BEEF-vdW predicts that BaCuTeF (P4/nmm) has a unit cell volume (Z = 2) of 193.2 Å³.
r²SCAN+rVV10 gives Cd2ZnSe3 (Cc, #9) a unit cell volume (Z = 4) of 630.0 Å³.
PBEsol gives Ce2Ir3PdSi4 (P-4m2) a unit cell volume of 168.4 Å³, a number of formula units Z of 1 and a volume per atom of 16.84 Å³.
BEEF-vdW predicts that Ta2Au3 (P4/nmm, #129) has a unit cell volume of 180.4 Å³, a number of atoms in the cell of 10 and a volume per atom of 18.04 Å³.